Simulation summary

At the r2SCAN meta-GGA level, NpPbNa$_2$O$_6$ [P2$_1$/c] shows a mean Bader basin volume (Na) of 8.4 Å³, a mean Bader basin volume (Pb) of 13.8 Å³, a mean Bader basin volume (Np) of 13.9 Å³ and a mean Bader basin volume (O) of 14.8 Å³.

At the r2SCAN+U level, ordered Sr$_{1.75}$Ca$_{0.25}$MnFeO$_6$ [R3m] shows a mean Bader basin volume (Sr) of 14.9 Å³, a mean Bader basin volume (Ca) of 11.8 Å³, a mean Bader basin volume (Mn) of 6.6 Å³, a mean Bader basin volume (Fe) of 6.6 Å³ and a mean Bader basin volume (O) of 11.6 Å³.

According to r2SCAN meta-GGA, SnNi$_4$La$_2$P$_3$ [P$\bar{4}$m2] has a mean Bader basin volume (La) of 19.8 Å³, a mean Bader basin volume (Ni) of 13.0 Å³, a mean Bader basin volume (Sn) of 18.6 Å³ and a mean Bader basin volume (P) of 18.3 Å³.

At the r2SCAN meta-GGA level, Cu$_2$KH$_3$ [Cmcm] shows a mean Bader basin volume (K) of 22.7 Å³, a mean Bader basin volume (Cu) of 16.6 Å³ and a mean Bader basin volume (H) of 10.2 Å³.

At the r2SCAN+rVV10 level, Ac$_3$LaCs$_4$Te$_8$ [R$\bar{3}$m] shows a mean Bader basin volume (Cs) of 41.7 Å³, a mean Bader basin volume (La) of 24.4 Å³, a mean Bader basin volume (Ac) of 27.9 Å³ and a mean Bader basin volume (Te) of 55.0 Å³.

At the r2SCAN meta-GGA level, GaMn$_4$Mo [F$\bar{4}$3m] shows a mean Bader basin volume (Mo) of 16.3 Å³, a mean Bader basin volume (Mn) of 11.7 Å³ and a mean Bader basin volume (Ga) of 14.1 Å³.

At the r2SCAN meta-GGA level, ZrCrP [P4/nmm] shows a mean Bader basin volume (Zr) of 14.8 Å³, a mean Bader basin volume (Cr) of 11.5 Å³ and a mean Bader basin volume (P) of 20.1 Å³.

At the r2SCAN meta-GGA level, Ga$_2$In$_3$Mg [C2/m] shows a mean Bader basin volume (Mg) of 7.4 Å³, a mean Bader basin volume (In) of 27.8 Å³ and a mean Bader basin volume (Ga) of 23.3 Å³.